Li2CdSiS4 (space group Pmn21), (010) face, top layer Li2S2, then S
functional: r²SCAN
surface energy γ: 0.3 J m⁻²

La2YMg2 (space group I4/mmm), (105) surface
functional: GGA-PBEsol
surface energy γ: 0.9 J m⁻²

MgNb2S4 (space group Pnnm), (001) surface, 6.7 Å film
functional: DFT-LDA
remark: doubtful: it includes the strain energy of another functional's geometry
surface energy γ: 1.8 J m⁻²

AgTa2F12 (space group P-1), (100) surface, ending in F over 2 F
functional: r2SCAN+rVV10
surface energy γ: 0.2 J m⁻²

AuSn (space group Pnma), (100) face, d_slab = 17.3 Å
functional: TM
remark: doubtful: it includes the strain energy of another functional's geometry
surface energy γ: 0.9 J m⁻²

BaPtPdAl2 (space group Cmme), (110) surface, 4.5 Å film
functional: GGA-PBEsol
surface energy γ: 0.9 J m⁻²

Ta3Au (space group P4/nmm), (001) face
functional: r²SCAN
surface energy γ: 1.7 J m⁻²

BC2P (space group Pna21), (100) face
functional: r²SCAN
surface energy γ: 2.4 J m⁻²

CaGe4O9 (space group C2), (20-1) face
functional: r²SCAN
surface energy γ: 1.3 J m⁻²

C40 TaSi2, (10-12) face
functional: r²SCAN
surface energy γ: 2.3 J m⁻²

MgTiV4O9 (space group P-3), (01-11) face
functional: r²SCAN
surface energy γ: 1.4 J m⁻²

Nb7S12 (space group C2/m), (001) face, top layer 3 S, then 3 Nb
functional: r2SCAN+rVV10
surface energy γ: 0.2 J m⁻²

Pd5CuIn4 (space group P4/mmm), (110) face, d_slab = 9.1 Å
functional: r²SCAN
surface energy γ: 1.0 J m⁻²

WPt2Ge3 (space group Pmc21), (110) face, d_slab = 10.1 Å
functional: HSE
remark: doubtful: it includes the strain energy of another functional's geometry
surface energy γ: 1.7 J m⁻²

Cd14SnTe16 (space group I-42m), (111) face
functional: r2SCAN+rVV10
remark: may be polar
surface energy γ: 0.4 J m⁻²

Mg3TaIr4 (space group P4/mmm), (113) face
functional: r²SCAN
surface energy γ: 2.4 J m⁻²

C40 TaGe2, (0001) face, d_slab = 4.5 Å
functional: SevenNet-0 (machine-learned potential)
surface energy γ: 1.1 J m⁻²

ScRhPtSn (space group I-4m2), (100) face, d_slab = 8.4 Å
functional: mBEEF
remark: doubtful: it includes the strain energy of another functional's geometry
surface energy γ: 1.4 J m⁻²

Zr6Zn5Ga (space group Immm), (100) face, top layer Zr6Zn5Ga, then Zr6Zn5Ga
functional: r²SCAN
surface energy γ: 1.8 J m⁻²

Na2Ni(SeO4)2·2H2O (space group P-1), (001) face, top layer O2H, then H
functional: r2SCAN+U
surface energy γ: 0.2 J m⁻²

CaVO3 (space group P-1), (110) face, top layer O, then O and Ca
functional: r2SCAN+U
surface energy γ: 0.7 J m⁻²

BaSr3Ga2Nb2O12 (space group P4/nmm), (111) face
functional: r²SCAN
surface energy γ: 1.3 J m⁻²

GaVO4 (space group C2/m), (100) face, top layer O, then V
functional: r²SCAN
surface energy γ: 0.8 J m⁻²

perovskite YScO3, (102) face
functional: r²SCAN
surface energy γ: 1.6 J m⁻²